Simulation summary

Task: estimate the r2SCAN meta-GGA result for CrNi12Cu3 (#123).
Answer: mean net atomic charge of Cr from Bader analysis 0.87 e, mean net atomic charge of Ni from Bader analysis -0.08 e and mean net atomic charge of Cu from Bader analysis 0.04 e

Task: estimate the r2SCAN meta-GGA result for Na2CeAg2S4 (#12).
Answer: mean net atomic charge of Na from Bader analysis 0.87 e, mean net atomic charge of Ag from Bader analysis 0.31 e, mean net atomic charge of Ce from Bader analysis 1.92 e and mean net atomic charge of S from Bader analysis -1.07 e

Task: estimate the r2SCAN meta-GGA result for Hf2ZrNiIr2Al3 (#38).
Answer: mean net atomic charge of Hf from Bader analysis 1.68 e, mean net atomic charge of Zr from Bader analysis 1.64 e, mean net atomic charge of Ni from Bader analysis -3.08 e, mean net atomic charge of Ir from Bader analysis -3.06 e and mean net atomic charge of Al from Bader analysis 1.40 e

Q: What does r²SCAN+rVV10 give for K2CuCrS4 (#70)?
A: The mean net atomic charge of K from Bader analysis is 0.83 e, the mean net atomic charge of Cu from Bader analysis is 0.54 e, the mean net atomic charge of Cr from Bader analysis is 1.31 e and the mean net atomic charge of S from Bader analysis is -0.88 e.

Q: What does r2SCAN meta-GGA give for CsBaB3O6 (#150)?
A: The mean net atomic charge of Cs from Bader analysis is 0.89 e, the mean net atomic charge of Ba from Bader analysis is 1.67 e, the mean net atomic charge of B from Bader analysis is 2.40 e and the mean net atomic charge of O from Bader analysis is -1.63 e.

Q: What does r²SCAN+rVV10 give for Y2PdTe (#166)?
A: The mean net atomic charge of Y from Bader analysis is 1.72 e, the mean net atomic charge of Pd from Bader analysis is -2.01 e and the mean net atomic charge of Te from Bader analysis is -1.42 e.

Task: estimate the r²SCAN+rVV10 result for Pr3CBr5 (#2).
Answer: mean net atomic charge of Pr from Bader analysis 1.72 e, mean net atomic charge of C from Bader analysis -1.45 e and mean net atomic charge of Br from Bader analysis -0.74 e

Q: What does r2SCAN meta-GGA give for LiSbP4O12 (#15)?
A: The mean net atomic charge of Li from Bader analysis is 0.91 e, the mean net atomic charge of Sb from Bader analysis is 2.24 e, the mean net atomic charge of P from Bader analysis is 3.88 e and the mean net atomic charge of O from Bader analysis is -1.56 e.

Task: estimate the r²SCAN+U result for Ac5W2O12 (#1).
Answer: mean net atomic charge of Ac from Bader analysis 2.28 e, mean net atomic charge of W from Bader analysis 2.62 e and mean net atomic charge of O from Bader analysis -1.39 e

Task: estimate the r²SCAN+rVV10 result for Ba2SrZn2Ge2 (R-3m).
Answer: mean net atomic charge of Ba from Bader analysis 0.80 e, mean net atomic charge of Sr from Bader analysis 1.39 e, mean net atomic charge of Zn from Bader analysis -0.20 e and mean net atomic charge of Ge from Bader analysis -1.23 e

Task: estimate the r²SCAN+rVV10 result for C16H14BrNO2S2 (#2).
Answer: mean net atomic charge of C from Bader analysis 0.14 e, mean net atomic charge of H from Bader analysis 0.07 e, mean net atomic charge of O from Bader analysis -1.15 e, mean net atomic charge of N from Bader analysis -1.29 e, mean net atomic charge of S from Bader analysis 0.19 e and mean net atomic charge of Br from Bader analysis -0.08 e

Task: estimate the r2SCAN meta-GGA result for CaMgSn6 (#123).
Answer: mean net atomic charge of Ca from Bader analysis 1.33 e, mean net atomic charge of Mg from Bader analysis 1.51 e and mean net atomic charge of Sn from Bader analysis -0.47 e

Task: estimate the r2SCAN meta-GGA result for Zr6Sn2C (#225).
Answer: mean net atomic charge of Zr from Bader analysis 0.94 e, mean net atomic charge of Sn from Bader analysis -1.72 e and mean net atomic charge of C from Bader analysis -2.22 e

Q: What does r2SCAN meta-GGA give for Nb3O8 (#51)?
A: The mean net atomic charge of Nb from Bader analysis is 2.93 e and the mean net atomic charge of O from Bader analysis is -1.10 e.

Q: What does r²SCAN+rVV10 give for LiTlTcBr6 (#163)?
A: The mean net atomic charge of Li from Bader analysis is 0.91 e, the mean net atomic charge of Tl from Bader analysis is 0.73 e, the mean net atomic charge of Tc from Bader analysis is 1.43 e and the mean net atomic charge of Br from Bader analysis is -0.51 e.

Task: estimate the r²SCAN+rVV10 result for KTlAsSe3 (#59).
Answer: mean net atomic charge of K from Bader analysis 0.82 e, mean net atomic charge of Tl from Bader analysis 0.57 e, mean net atomic charge of As from Bader analysis 0.53 e and mean net atomic charge of Se from Bader analysis -0.64 e